Computed values

We ran r2SCAN on tetragonal Au₂Tm [#139] and found that its ρ is 15.58 g/cm³, its E_hull (compound itself excluded from the hull) is -82 meV per atom and its density of states at the Fermi level is 0.32 per eV per atom. We ran r2SCAN on orthorhombic OsHfB₂ [#62] and found that its ρ is 14.26 g/cm³, its cohesive energy is 7.43 eV atom⁻¹ and its density of states at the Fermi level is 0.206 per eV per atom. When monoclinic ZrPdCoO₆ [#7] is calculated with r2SCAN+U, the ρ is 6.43 g/cm³, the E_hull (compound itself excluded from the hull) is 91 meV per atom and the density of states at the Fermi level is 0.09 per eV per atom. We ran r2SCAN+rVV10 on amorphous La-Al-O (cation ratio La:Al = 58:42) (remark: a learned potential made the glass) and found that its mass density is 5.14 g/cm³. We ran r2SCAN+rVV10 on amorphous HfLaON (29.9 at.% Hf, 4.9 at.% La, 61.3 at.% O and 3.9 at.% N) (remark: a learned potential made the glass) and found that its mass density is 9.165 g/cm³, its modulus of elasticity is 141.983 GPa, its mean coordination of the cations is 6.466, its mean bond length ⟨d⟩ is 2.180 Å and its formation energy is -3.624 eV atom⁻¹. When orthorhombic IrPS [#29] is calculated with r2SCAN, the ρ is 9.30 g/cm³, the E_hull (compound itself excluded from the hull) is -212 meV per atom and the cohesive energy is 5.37 eV atom⁻¹. Measurements on IrPS (pyrite type) find a density of 9.4 g/cm³ (298 K, X-ray density). We ran r2SCAN on monoclinic Sn₅AlCa [#12] and found that its ρ is 5.01 g/cm³, its E_hull (compound itself excluded from the hull) is 42 meV per atom, its cohesive energy is 3.33 eV atom⁻¹ and its density of states at the Fermi level is 0.10 per eV per atom. We ran r2SCAN on cubic ordered MgS₀.₂₅Se₀.₇₅ [#221] (+0.8% [110] uniaxial strain) and found that its ρ is 3.844 g/cm³, its mean NN distance is 2.695 Å, its minimum distance from Mg to its nearest neighbors is 2.695 Å, its longest Mg–neighbour distance in the first coordination sphere is 2.709 Å and its mean strain normal to the load axis is -0.169 %. We ran r2SCAN on orthorhombic Zr₆Sb₂As [#38] and found that its ρ is 7.35 g/cm³. When tetragonal Mo2B [I4/mcm] is calculated with r2SCAN, the ρ is 9.24 g/cm³, the E_hull (compound itself excluded from the hull) is 24 meV per atom, the cohesive energy is 6.14 eV atom⁻¹ and the density of states at the Fermi level is 0.66 per eV per atom. When it is measured, the density is 9.31 g/cm³ (X-ray density). When CuInUS3 [Cmcm] is calculated with r2SCAN+rVV10, the ρ is 6.13 g/cm³, the E_hull (compound itself excluded from the hull) is 71 meV per atom and the cohesive energy is 4.75 eV atom⁻¹. We ran PBEsol on rhombohedral Sc₂AsSe [#166] and found that its ρ is 5.12 g/cm³, its E_hull (compound itself excluded from the hull) is 7 meV per atom and its density of states at the Fermi level is 0.41 per eV per atom. We ran r2SCAN on tetragonal NiCoIrTa [#119] and found that its ρ is 15.26 g/cm³, its mean NN distance is 2.628 Å, its unit-cell edge length a is 3.716 Å, its c-axis length is 7.733 Å and its ⟨dNN⟩ (Co site, 12-fold coordination) is 2.663 Å. When hexagonal SnTi₄N₃ [#194] is calculated with r2SCAN, the ρ is 6.19 g/cm³, the E_hull (compound itself excluded from the hull) is 21 meV per atom, the cohesive energy is 6.09 eV atom⁻¹ and the density of states at the Fermi level is 0.50 per eV per atom. When LiSrP3O9 [P-1] is calculated with r2SCAN+rVV10, the ρ is 3.23 g/cm³, the E_hull (compound itself excluded from the hull) is -8 meV per atom and the cohesive energy is 5.53 eV atom⁻¹. When amorphous silicon aluminum scandium titanium oxide (Al/(Si+Al+Sc+Ti) = 0.19, Sc/(Si+Al+Sc+Ti) = 0.19, Ti/(Si+Al+Sc+Ti) = 0.1) is calculated with a learned potential, the mass density is 2.650 g/cm³, the number density is 72.317 atoms/nm³ and the average cation CN is 4.431. When monoclinic ordered LiTe₀.₅S₁.₅ [#14] is calculated with r2SCAN+rVV10, the ρ is 3.28 g/cm³, the E_hull (compound itself excluded from the hull) is -53 meV per atom and the cohesive energy is 3.30 eV atom⁻¹. We ran r2SCAN on rhombohedral Ga₂Ti₅C₃ [#166] and found that its ρ is 5.32 g/cm³, its E_hull (compound itself excluded from the hull) is 0 meV per atom, its cohesive energy is 6.09 eV atom⁻¹ and its density of states at the Fermi level is 0.29 per eV per atom. When trigonal Ga₂Pd₂LaBa [#164] is calculated with r2SCAN, the ρ is 6.927 g/cm³, the mean NN distance is 2.838 Å, the unit-cell edge length a is 4.460 Å, the c-axis length is 8.747 Å and the ⟨dNN⟩ (La site, 12-fold coordination) is 3.227 Å. When orthorhombic ZnPrCsTe₃ [#63] is calculated with HSE06+D3, the ρ is 5.63 g/cm³ and the E_hull (compound itself excluded from the hull) is 3 meV per atom. Experimentally, it has a density of 5.379 g/cm³ (orthorhombic, 153 K, calculated from X-ray cell). When hexagonal MoYN₂ [#194] is calculated with r2SCAN, the ρ is 7.48 g/cm³, the E_hull (compound itself excluded from the hull) is 338 meV per atom, the cohesive energy is 5.81 eV atom⁻¹ and the density of states at the Fermi level is 0.90 per eV per atom. We ran r2SCAN+rVV10 on tetragonal SnHg₂Ag₃CsAs₄Se₁₂ [#112] and found that its ρ is 5.16 g/cm³, its E_hull (compound itself excluded from the hull) is 131 meV per atom and its cohesive energy is 2.79 eV atom⁻¹. When tetragonal Pt₂ZnO₆ [#136] is calculated with r2SCAN, the ρ is 9.48 g/cm³, the cohesive energy is 4.06 eV atom⁻¹ and the density of states at the Fermi level is 0.222 per eV per atom. When triclinic TcBiO₅ [#2] is calculated with rev-vdW-DF2, the ρ is 5.64 g/cm³.